r2SCAN+rVV10 run on K2ReP2 (space group Ibam) (remark: the magnetic order is undecided) finished: net spin moment = 0.07 μB/atom